DFT results

With r2SCAN+rVV10, we obtain for a tetragonal Hf$_5$Te$_4$(110)/tetragonal CsAgO(110) junction a shortest interatomic distance across the interface of 1.89 Å and an interface dipole of 1.98 eV. With r2SCAN+rVV10, we obtain for a marcasite-type NiSb$_2$(010)/monoclinic Al$_2$Ge$_2$O$_7$(11-1) junction a shortest interatomic distance across the interface of 2.37 Å and an interface dipole of -0.387 eV. Calculations on a hexagonal NiSb(0001)/cubic CeO$_2$(111) junction with r2SCAN+rVV10 yield a shortest interatomic distance across the interface of 1.82 Å and an interface dipole of 0.07 eV. Calculations on an orthorhombic HfSi$_2$(010)/body-centered tetragonal In(001) junction with r2SCAN+rVV10 yield a shortest interatomic distance across the interface of 2.68 Å. Calculations on a tetragonal TiAl$_3$(101)/layered LiNbO$_2$(0001) junction with r2SCAN+rVV10 yield a shortest interatomic distance across the interface of 2.80 Å and an interface dipole of 2.90 eV. With r2SCAN+rVV10, we obtain for an orthorhombic Zn$_2$SnO$_4$(001) [spinel (100)]/tetragonal Cu$_2$CdSiTe$_4$(001) junction a shortest interatomic distance across the interface of 1.90 Å. Calculations on a cubic MgAl$_2$O$_4$(100)/perovskite CaSnO$_3$(010) junction, fit 2 with r2SCAN+rVV10 yield a shortest interatomic distance across the interface of 1.82 Å. With r2SCAN+rVV10, we obtain for a cubic CoSi$_2$(111)/tetragonal AgGaS$_2$(110) junction a shortest interatomic distance across the interface of 2.27 Å and an interface dipole of 0.55 eV. Calculations on a hexagonal Sc$_5$Si$_3$(10-10)/tetragonal CuAlS$_2$(101) junction with r2SCAN+rVV10 yield a shortest interatomic distance across the interface of 2.24 Å and an interface dipole of -1.25 eV. With r2SCAN+rVV10, we obtain for a tetragonal TaAs(001)/tetragonal RuIn$_3$(001) junction a shortest interatomic distance across the interface of 2.62 Å and an interface dipole of 0.37 eV. With r2SCAN+rVV10, we obtain for a cubic BaMoO$_3$(100)/trigonal Te(10-10) junction a shortest interatomic distance across the interface of 2.68 Å and an interface dipole of -1.30 eV. With r2SCAN+rVV10, we obtain for P63/mmc Mg(0001) on P-3m1 Pd3P2S8(0001) a shortest interatomic distance across the interface of 2.38 Å and an interface dipole of -1.13 eV. Calculations on a cubic Sc$_3$InN(111)/trigonal SrMg$_2$Bi$_2$(0001) junction with r2SCAN+rVV10 yield a shortest interatomic distance across the interface of 2.05 Å and an interface dipole of 1.09 eV. With r2SCAN+rVV10, we obtain for a NaTl-type LiGa(100)/orthorhombic Ag$_2$SO$_4$(001) junction a shortest interatomic distance across the interface of 1.83 Å and an interface dipole of -1.16 eV. Calculations on a bcc Nb(110)/orthorhombic BaZnF$_4$(010) junction with r2SCAN+rVV10 yield a shortest interatomic distance across the interface of 2.25 Å and an interface dipole of 1.94 eV. With r2SCAN+rVV10, we obtain for a tetragonal BaAu$_2$O$_4$(112)/cubic Si(110) junction a shortest interatomic distance across the interface of 1.64 Å. Calculations on an orthorhombic HfSi(001)/monoclinic Gd$_3$BiO$_3$(001) junction with r2SCAN+rVV10 yield a shortest interatomic distance across the interface of 2.15 Å and an interface dipole of 1.43 eV. With r2SCAN+rVV10, we obtain for Pm-3m TmMg(100) on I-42d ZnSiAs2(100) a shortest interatomic distance across the interface of 2.58 Å and an interface dipole of -1.47 eV. With r2SCAN+rVV10, we obtain for a hexagonal Sc$_5$Si$_3$(10-10)/rhombohedral AgScO$_2$(0001) junction a shortest interatomic distance across the interface of 1.96 Å and an interface dipole of 1.22 eV. With r2SCAN+rVV10, we obtain for an orthorhombic CrB(010)/rock-salt MgO(100) junction, fit 2 a shortest interatomic distance across the interface of 2.43 Å and an interface dipole of 1.65 eV. With r2SCAN+rVV10, we obtain for I41/amd Sn(100) on Imma Zn2SnO4(001) [spinel (100)] a shortest interatomic distance across the interface of 2.17 Å and an interface dipole of 0.02 eV. With r2SCAN+rVV10, we obtain for a hexagonal Mg(0001)/wurtzite-stannite Cu$_2$ZnSiS$_4$(010) junction a shortest interatomic distance across the interface of 2.56 Å and an interface dipole of -0.258 eV. Calculations on Fm-3m LuN(100) on Fd-3m C(100) with r2SCAN+rVV10 yield a shortest interatomic distance across the interface of 1.32 Å. Calculations on Pm-3m BaNbO3(110) on R-3c GaF3(10-14) with r2SCAN+rVV10 yield a shortest interatomic distance across the interface of 1.78 Å and an interface dipole of -2.81 eV.